Calculated properties

Br₆SrTh (space group Pmma), strontium vacancy (V_Sr) / r2SCAN+rVV10 with HSE06 band edges / emission bandwidth at 300 K for electron capture by a center of charge -1 0.56 eV
AsBrSr₂ (space group R3̄m), cell parameters taken from Sr₂AsCl / DFT-PBEsol / electron effective mass m* 0.37 m₀
MgO₆PaSb (space group P3̄1c) / r2SCAN shifted to the HSE06 gap / real part of the refractive index at 589 nm with the electric field perpendicular to c 2.00 / refractive index n_c at 589 nm 1.99
BaNb₈O₁₄ (space group Pbam), (0 1 0) slab, outermost layer O, subsurface half a layer of O and 2 Nb, from the bulk band edges / DFT-HSE06 / surface ionization energy 6.5 eV
MnPd₅ (space group P6̄2m) / DFT-r2SCAN (remark: not the ground state) / wavenumber of the lowest-lying optical phonon at the Brillouin zone centre (negative if imaginary) 98.50 1/cm
Cr3Si-type AlMo₃, (1 1 0) slab, outermost layer Al, subsurface Mo and, on the other side, outermost layer Mo, subsurface Mo and Mo / DFT-r2SCAN / γ_avg 3.05 J m⁻² / mean tensile surface stress averaged over in-plane directions 3.6 N/m
zinc-blende Ge₀.₅Si₀.₅ (space group F4̄3m), germanium-site chromium (Cr_Ge), growth conditions giving the lowest defect formation energy / r2SCAN with HSE06 band edges / E_form at the VBM (q = 0) 3.07 eV / E_form at the VBM (q = -1) 3.75 eV / E_form at the VBM (q = -2) 5.06 eV
Mn₆NaO₂₄P₇ (space group P2₁/m) / r2SCAN+U / elastic stiffness constant C44 29.6 GPa / elastic stiffness constant C55 53.1 GPa / elastic stiffness constant C66 35.1 GPa / elastic stiffness constant C15 0.5 GPa / elastic stiffness constant C25 12.1 GPa / elastic stiffness constant C35 -6.0 GPa